First-principles data

Q: What does LDA give for 8H-CSi [No. 186]?
A: The hole mass (harmonic mean over directions) is 0.655 m_e.
As measured, CSi (α, hexagonal, P63mc) has a hole mass of 1 m_e.